| Crystal | Symmetry | Method | d(log moment)/d(log volume) | Inverse volume compressibility [GPa] |
|---|---|---|---|---|
| cubic Ti<sub>3</sub>Te (titanium telluride) | Pm-3n | r2SCAN | 1.89 | 121 |